Simulation summary

compound & space group & theory & remark & RPBE-calculated chlorine adsorption energy ΔE_Cl* [eV] \\
\hline
LaZn5 & P6/mmm & RPBE & −1.68 eV and −1.90 eV on other faces & -2.51 \\